DFT results

crystal	space group	method	result
C12A7 (Ca₁₂Al₁₄O₃₃)	I4̄	vdW-DF2	cell volume 1803 Å³; number of formula units Z 2; volume per atom 15.28 Å³
In₃GaPAs₃	Pmm2	PET-OMAD-S (machine-learned potential)	unit cell volume 208.7 Å³; number of formula units Z 1; volume per atom 26.09 Å³
L10 AgPd	P4/mmm	DFT-PBEsol	volume of the conventional unit cell 30.99 Å³; number of atoms in the cell 2; volume per atom 15.49 Å³
CaMgNCl	I-4m2	DFT-r2SCAN	conventional cell volume 274.1 Å³; number of formula units Z 4; volume per atom 17.13 Å³
SrV₄O₉	P4/n	r2SCAN+U	volume of the unit cell 371.8 Å³; number of formula units Z 2
ferric arsenate (FeAsO₄)	Cmcm	r2SCAN+U	cell volume 280.3 Å³; number of atoms in the cell 24
C₁₅H₁₄FeO₄	Cc	r2SCAN+rVV10	volume of the conventional unit cell (136 atoms) 1209 Å³; volume per atom 8.890 Å³
Ba₈P₄OH₂	I4/mmm	SevenNet-0 (machine-learned potential)	cell volume (30 atoms) 907.3 Å³; volume per atom 30.24 Å³
Hf2ZrRu9C3	P-3m1	SevenNet-l3i5 (machine-learned potential)	cell volume V (Z = 1) 205.5 Å³
kotulskite (palladium monotelluride)	P6₃/mmc	DFT-r2SCAN	volume of the conventional unit cell (4 atoms) 86.92 Å³
KLiCa₂Cl₆	R3	r2SCAN+rVV10	unit-cell volume (hexagonal axes, 30 atoms) 791.4 Å³
PtRuAl₂	Fm3̄m	DFT (LDA)	unit cell volume 210.5 Å³; number of formula units Z 4; volume per atom 13.15 Å³
VNiP	F4̄3m	SevenNet-l3i5 (machine-learned potential)	unit cell volume 156.6 Å³; number of atoms in the cell 12
BaCd₂Pb₃S₆	C2/m	r2SCAN+SOC	unit cell volume (Z = 2) 612.4 Å³
chalcopyrite silver aluminium sulfide	-	MACE-MPA-0+D3(BJ) (machine-learned potential)	unit cell volume 333.8 Å³; number of formula units Z 4; volume per atom 20.86 Å³
Zr₃AgO	Cmcm	DFT-r2SCAN	volume of the unit cell (Z = 4) 352.2 Å³; volume per atom 17.61 Å³